First-principles data

Task: estimate the r2SCAN result for Zr3S3Se2Te [P3m1, #156] (remark: doubtful: it includes the strain energy of another functional's geometry).
Answer: E_form -1.6 eV/atom

Q: What does HSE06 give for HfSTe [P63mc, #186] (remark: doubtful: it includes the strain energy of another functional's geometry)?
A: The E_form is -1.3 eV/atom.

Q: What does revTPSS give for BiMgRb [P4/nmm, #129] (remark: doubtful: it includes the strain energy of another functional's geometry)?
A: The E_form is -0.5 eV/atom.

Q: What does r2SCAN+D3(BJ) give for Ni3GeS2 [P63/mmc, #194]?
A: The E_form is -0.2 eV/atom.

Task: estimate the SOGGA result for NbVZrSb [I4/mmm, #139].
Answer: E_form -0.2 eV/atom

Q: What does WC give for Ca6SeS5 [P-62m, #189] (remark: doubtful: it includes the strain energy of another functional's geometry)?
A: The E_form is -2.1 eV/atom.

Q: What does r2SCAN+rVV10 give for C10H14Cl4CoN4 [C2/c]?
A: The E_form is -0.3 eV/atom.

Task: estimate the HSE06 result for CuGeSiAs3 [Cc, #9].
Answer: E_form -0.1 eV/atom